compound & symmetry & functional & remark & result \\
\hline
Heusler Co2VGa & - & vdW-DF2 & - & volume of the unit cell 204.3 Å³; number of formula units Z 4 \\
BeZnS2 & P-4m2 & PET-OMat-S (machine-learned potential) & - & volume of the unit cell (4 atoms) 68.78 Å³ \\
YPtCuSi2 & I-4m2 & r2SCAN meta-GGA & - & volume of the unit cell 163.4 Å³; number of formula units Z 2 \\
Co3O4 & Fd-3m & HSEsol & - & volume of the unit cell (56 atoms) 507.9 Å³ \\
Ac2O2Te & P-3m1 & r2SCAN+rVV10 & - & volume of the unit cell 123.9 Å³; number of atoms in the cell 5; volume per atom 24.79 Å³ \\
GeSeS & P2/m & DFT-LDA & - & volume of the unit cell (6 atoms) 120.9 Å³ \\
Mg4SnSi3N8 & P3m1 & DFT (PBE) & - & volume of the unit cell 189.4 Å³; number of formula units Z 1; volume per atom 11.84 Å³ \\
Zn3As2 & P42/nmc & r2SCAN-L & - & volume of the unit cell 823.2 Å³; number of atoms in the cell 40 \\
PtPdSi & I-4m2 & MACE-MPA-0 (machine-learned potential) & doubtful & volume of the unit cell 93.80 Å³; number of atoms in the cell 6 \\
Rb2AuH5 & I4mm & HSE06 hybrid DFT & - & volume of the unit cell 324.0 Å³; number of formula units Z 2 \\
TiVO4 & Pmma & DFT (PBEsol) & - & volume of the unit cell 131.3 Å³; number of atoms in the cell 12; volume per atom 10.94 Å³ \\
VIr & I41/amd & r2SCAN-L & - & volume of the unit cell (Z = 4) 111.2 Å³ \\
Ba2MgSi & P4/nmm & r2SCAN meta-GGA & - & volume of the unit cell (Z = 4) 596.0 Å³ \\
WNi3Pt3Cu5 & Cm & DFT (PBEsol) & - & volume of the unit cell (24 atoms) 299.1 Å³ \\
ThSi2-type YSi2 & I41/amd & WC & - & volume of the unit cell (Z = 4) 226.5 Å³ \\
hexagonal MoSi2 & - & PET-OMAD-S (machine-learned potential) & - & volume of the unit cell (9 atoms) 119.0 Å³ \\
WPb2 & P6222 & PET-OMAD-S (machine-learned potential) & - & volume of the unit cell (Z = 3) 195.6 Å³ \\
CuO2 & Fd-3m & DFT (PBE) & - & volume of the unit cell 566.9 Å³; number of formula units Z 16 \\
NaGaTe2 & P4/mmm & MACE-MPA-0 (machine-learned potential) & - & volume of the unit cell (4 atoms) 113.5 Å³ \\
Ba2CuMoO6 & I4/mmm & r2SCAN meta-GGA & - & volume of the unit cell 265.8 Å³; number of formula units Z 2 \\
Zr2GaBi3 & P-4m2 & DFT (PBEsol) & - & volume of the unit cell (Z = 1) 142.5 Å³; volume per atom 23.75 Å³ \\
Sb5O7I & P21/c & HSE06 hybrid DFT & - & volume of the unit cell (Z = 4) 1085 Å³ \\
Cd5Se4S & P3m1 & r2SCAN+rVV10 & - & volume of the unit cell 554.2 Å³; number of formula units Z 2 \\
KSbSe2 & P-1 & AM05 & - & volume of the unit cell (Z = 4) 536.3 Å³ \\